Calculated properties

PBEsol predicts that the Ta-W compound TaW2 (I4/mmm) has a cell volume V (6 atoms) of 97.32 Å³.
r²SCAN+U predicts that CoMnF6 (C2) has a volume of the unit cell (Z = 4) of 390.7 Å³.
r2SCAN gives the Co-Be-Al compound Co2Be9Al (P-4m2) a unit cell volume (12 atoms) of 100.4 Å³.
PBEsol predicts that the sodium lithium sulfide NaLiS2 (P63/mmc) has a unit-cell volume (8 atoms) of 152.8 Å³ and a volume per atom of 19.10 Å³.
BLYP predicts that the copper oxide CuO (P42/mnm) has a conventional cell volume (8 atoms) of 102.5 Å³ and a volume per atom of 12.81 Å³.
r²SCAN+rVV10 predicts that the nickel gallium antimonide Ni2GaSb (Pmn21) has a unit cell volume (8 atoms) of 118.9 Å³.
r²SCAN+rVV10 predicts that LiGe3N4 (Aea2) has a volume of the conventional unit cell (64 atoms) of 750.1 Å³.
HSE06 predicts that the molybdenum oxide Mo2O3 (Pbcn) has a unit-cell volume (20 atoms) of 211.0 Å³.
r2SCAN predicts that the platinum telluride Pt3Te8 (R-3) has a volume of the conventional unit cell (hexagonal axes, Z = 3) of 864.6 Å³.
r2SCAN gives Sr4RhAu (P4/mmm) a cell volume V of 205.9 Å³ and a number of formula units Z of 1.
PBEsol predicts that HfO2 (P42/nmc) has a volume of the conventional unit cell (6 atoms) of 65.73 Å³.
r2SCAN predicts that ScPO4 (I41/a) has a volume of the conventional unit cell of 229.9 Å³ and a number of formula units Z of 4.
WC predicts that Pd2SiGe (Pmc21) has a unit cell volume of 123.9 Å³ and a number of formula units Z of 2.
rigid-ion Morse (force field) gives Sr2GeO4 (P21/m) a cell volume of 235.0 Å³ and a number of atoms in the cell of 14.
r2SCAN predicts that YInSiGeO7 (P1) has a unit-cell volume (Z = 1) of 142.2 Å³.
EAM (force field) predicts that the Ni-Al compound NiAl2 (P-3m1) (remark: doubtful: it relaxed to a cell whose proportions differ from the given one's by over 8%) has a cell volume of 44.54 Å³ and a number of atoms in the cell of 3.
r2SCAN gives HfTi3C4 (Cmmm) a cell volume of 172.2 Å³, a number of formula units Z of 2 and a volume per atom of 10.76 Å³.
HSE06+D3 gives B6O7N5H11 (P21) a unit cell volume of 490.1 Å³ and a number of atoms in the cell of 58.
LDA gives B3AlP3Sb (Cm) a conventional cell volume (Z = 2) of 236.7 Å³.
PBE gives the aluminum niobium carbide Al4Nb3C6 (R-3m) a unit-cell volume (hexagonal axes) of 443.3 Å³, a number of formula units Z of 3 and a volume per atom of 11.37 Å³.
r²SCAN+rVV10 gives CaYLiS3 (C2/m) a unit cell volume (24 atoms) of 503.3 Å³ and a volume per atom of 20.97 Å³.
r²SCAN+rVV10 gives the nickel bismuth sulfide Ni26Bi15S16 (P1) a unit cell volume (57 atoms) of 1003 Å³.
PET-MAD-S 1.6 (machine-learned potential) gives RuPt (Pm-3m) a cell volume of 29.26 Å³ and a number of formula units Z of 1.
PBEsol gives Pb4TeSe3 (Pm-3m) a unit-cell volume of 238.3 Å³, a number of atoms in the cell of 8 and a volume per atom of 29.78 Å³.